Calculated properties

When PrLi2In (Fm-3m) is calculated with SevenNet-l3i5 (machine-learned potential), the volume of the conventional unit cell is 349.4 Å³ and the number of formula units Z is 4.

When AsBiIn2 (I-42d, #122) is calculated with r2SCAN+rVV10, the volume of the conventional unit cell is 521.4 Å³ and the number of formula units Z is 4.

We ran MACE-MPA-0+D3(BJ) (machine-learned potential) on BiO7SbTe2 (C2, #5) and found that its volume of the conventional unit cell is 347.6 Å³ and its number of formula units Z is 2.

When H7Sc4 (P-43m, #215) is calculated with r²SCAN, the volume of the conventional unit cell (Z = 1) is 107.9 Å³.

When C4STa5 (R-3m, #166) is calculated with r2SCAN+rVV10, the volume of the conventional unit cell (hexagonal axes, Z = 6) is 756.0 Å³.

We ran MACE-MPA-0 (machine-learned potential) on GaMnRh2 (Fm-3m, #225) and found that its volume of the conventional unit cell is 224.1 Å³, its number of formula units Z is 4 and its volume per atom is 14.00 Å³.

We ran GGA-PBEsol on Na2Te (Fm-3m, #225) and found that its volume of the conventional unit cell (Z = 4) is 381.3 Å³.

We ran r²SCAN on H2PbSr3 (Cmcm, #63) and found that its volume of the conventional unit cell (24 atoms) is 659.7 Å³.

We ran GGA-PBEsol on In2NP (R3m, #160) and found that its volume of the conventional unit cell (hexagonal axes) is 241.8 Å³, its number of formula units Z is 3 and its volume per atom is 20.15 Å³.

When IrSe4Sn (P2/m, #10) is calculated with HSE06+D3(BJ), the volume of the conventional unit cell (6 atoms) is 124.2 Å³ and the volume per atom is 20.70 Å³.

We ran r2SCAN+rVV10 on Ni3Pt4Ru (I4/mmm, #139) and found that its volume of the conventional unit cell is 213.5 Å³ and its number of formula units Z is 2.

When Cu2MnNa2Te4 (C2/m, #12) is calculated with r²SCAN, the volume of the conventional unit cell is 448.2 Å³ and the number of atoms in the cell is 18.

We ran PET-OMAD-S (machine-learned potential) on WNi2Al (Fm-3m) and found that its volume of the conventional unit cell is 200.2 Å³ and its number of atoms in the cell is 16.

We ran r²SCAN on WOsIr (Pnma) and found that its volume of the conventional unit cell is 175.4 Å³ and its number of formula units Z is 4.

We ran GGA-PBEsol on Al2CuY (Cmcm, #63) and found that its volume of the conventional unit cell is 283.1 Å³ and its number of atoms in the cell is 16.

When NbTi (Cmmm, #65) is calculated with SevenNet-l3i5 (machine-learned potential), the volume of the conventional unit cell is 70.68 Å³, the number of formula units Z is 2 and the volume per atom is 17.67 Å³.

When BiPTa7 (C2/m, #12) is calculated with r2SCAN+rVV10, the volume of the conventional unit cell is 2706 Å³ and the number of formula units Z is 16.

We ran PBE0-1/3+SOC on Ge4Pb3S3Se4 (R3m, #160) (remark: doubtful: it relaxed to a cell whose proportions differ from the given one's by over 8%) and found that its volume of the conventional unit cell (hexagonal axes, 42 atoms) is 1050 Å³.

When BeS3Zn2 (P-4m2, #115) is calculated with HSE, the volume of the conventional unit cell is 215.6 Å³ and the number of formula units Z is 2.

We ran r2SCAN+D3(BJ) on A15 AuZr3 and found that its volume of the conventional unit cell is 164.5 Å³, its number of formula units Z is 2 and its volume per atom is 20.56 Å³.

When Pd3V (Pm-3m, #221) is calculated with GGA-PBEsol, the volume of the conventional unit cell is 56.53 Å³ and the number of formula units Z is 1.

We ran r²SCAN on DyO4Rb5 (Pbca, #61) and found that its volume of the conventional unit cell (80 atoms) is 1984 Å³ and its volume per atom is 24.80 Å³.

When NiAs-type MgSe (P63/mmc, #194) is calculated with PET-MAD-S 1.6 (machine-learned potential), the volume of the conventional unit cell (Z = 2) is 82.15 Å³ and the volume per atom is 20.54 Å³.

We ran DFT-LDA on CaO3Ti (Imma, #74) and found that its volume of the conventional unit cell is 215.5 Å³, its number of formula units Z is 4 and its volume per atom is 10.78 Å³.